Calculated properties

Compound, Symmetry, System, Theory, Remark, Formation energy per atom [eV/atom], experiment
CuInNiSn2, P3m1, -, MACE-MPA-0 (machine-learned potential), -, 0.0, -
PdInBi, Cmcm, -, r2SCAN+rVV10, -, -0.3, -
Bi3In5S12, C2/m, -, DFT (r2SCAN), -, -0.6, -
Mg2In8Sn, C2/m, -, DFT (r2SCAN), -, 0.0, -
ZrTaSi2Te2, Imma, -, rVV10, -, -0.5, -
PbSn4HgSe6, P2/m, -, MS-PBEl, -, -0.3, -
Cu3(PO4)2, P21/c, -, DFT (r2SCAN), -, -1.7, Cu3(PO4)2 (P-1): formation enthalpy = -2231.4 kJ/mol (298 K)
ZnInSbTe, Pmn21, -, r2SCAN+rVV10, -, -0.3, -
RaCa2O3, P-3m1, -, DFT (r2SCAN), -, -2.9, -
Ag3HfF7, Cm, -, DFT-PBEsol, -, -2.2, -
zinc-blende BN, -, -, r2SCAN+rVV10, -, -1.4, "formation enthalpy = -266.1 kJ/mol (cubic (c-BN), 298 K)"
Sc4IrZn3, P4/mmm, -, DFT (r2SCAN), -, -0.6, -
Mo2SiP, P2_1/c, 2 + 2 superlattice, DFT (r2SCAN), -, -0.4, -
Y3Co2Zn, P4/mmm, -, DFT-PBEsol, -, -0.2, -
TaMn4Au, F-43m, -, DFT (r2SCAN), doubtful, 0.1, -
GaAl5N3P3, P3m1, -, DFT (LDA), doubtful: it includes the strain energy of another functional's geometry, -0.9, -
CaSrGaSi, Amm2, -, SCAN, doubtful: it includes the strain energy of another functional's geometry, -0.5, -
Ca3MgGe2Te2O14, C2/m, -, hybrid DFT (HSE06), -, -2.0, -
CeSc2I6, C2/m, -, r2SCAN+rVV10, -, -1.4, -
Fr2PuO2Cl4, C2/m, -, r2SCAN+U, -, -2.3, -
ordered Sr0.5Ca0.5IrSi, P4mm, -, hybrid DFT (HSE06), -, -0.9, -
MoSn2S6, P-31m, -, hybrid DFT (HSE06), doubtful: it includes the strain energy of another functional's geometry, -0.4, -
LaTi2Ga4, I4/mmm, -, PET-MAD-S 1.6 (machine-learned potential), -, -0.6, -
Ni12Pd2Si7, P-6, -, DFT (r2SCAN), -, -0.5, -
C16H8F6O2, P2_1/c, -, r2SCAN+rVV10, -, -0.5, -
Cs4Zn7Ga3Sb13, R3c, -, DFT (r2SCAN), -, -0.3, -
Na2HgPb, Cmcm, -, r2SCAN+rVV10, -, -0.2, -
MgTiN2, Fd-3m, -, hybrid DFT (HSE06), -, -1.4, -
Li5Sc4MoIr4AuSn5, I-4, -, r2SCANh, -, -0.8, -
LuAm2TaO6, P2_1/c, -, DFT (r2SCAN), -, -3.3, -
VInO3, R-3, -, MS-B86bl, doubtful: it includes the strain energy of another functional's geometry, -1.8, -
TiTc3, Fm-3m, -, DFT (r2SCAN), -, -0.3, -